Pt₃Rh (Pm3̄m, #221), under 6 GPa pressure
functional: vdW-DF-C09
remark: without LO-TO splitting
highest phonon wavenumber at q = 0 (without LO–TO splitting): 227 cm^-1

ordered Sn₀.₅Ge₀.₅ (Imm2, #44)
functional: SOGGA
remark: without LO-TO splitting
highest phonon wavenumber at q = 0 (without LO–TO splitting): 250 cm^-1

FeSe2 (Pa-3)
functional: r²SCAN
remark: without LO-TO splitting
highest phonon wavenumber at q = 0 (without LO–TO splitting): 309 cm^-1

Pd2Te2SeS (P3m1)
functional: rVV10
remark: without LO-TO splitting
highest phonon wavenumber at q = 0 (without LO–TO splitting): 225 cm^-1